At the r²SCAN level, fluorite-type terbium dihydride shows a conventional cell volume of 142.3 Å³ and a number of atoms in the cell of 12. According to r2SCAN+rVV10, Bi (bismuth) (#57) has a conventional cell volume (16 atoms) of 534.9 Å³. At the PBEsol level, BaSr8As6 (#148) shows a conventional cell volume (hexagonal axes) of 1444 Å³ and a number of formula units Z of 3. At the r2SCAN+rVV10 level, AgAuI4 (#15) shows a conventional cell volume of 806.4 Å³ and a number of atoms in the cell of 24. At the PBEsol level, MnSb2 (manganese diantimonide) (#140) shows a conventional cell volume (12 atoms) of 236.7 Å³. According to r2SCAN+rVV10, KNiCl3 (Imma) has a conventional cell volume of 431.2 Å³, a number of formula units Z of 4 and a volume per atom of 21.56 Å³. At the EAM (force field) level, Fe4PtNi5 (#10) shows a conventional cell volume (Z = 1) of 113.2 Å³. At the r²SCAN level, Zn4CO (#164) shows a conventional cell volume (12 atoms) of 150.2 Å³.